We ran WC on NiAu8In5 (space group #38) and found that its N(E) within ~0.4 eV of EF is 0.346 states/eV per atom.